Simulation summary

crystal  space group  method  net magnetic moment [μB per formula unit]
hexagonal GdPdPtIn  P63mc  r²SCAN  7.27
TiO2-II  Pbcn  PBE  0.00
Cs2NiF6  Fm-3m  r2SCAN+U  0.00
B3S3Cl3  P63/m  optB86b-vdW  0.00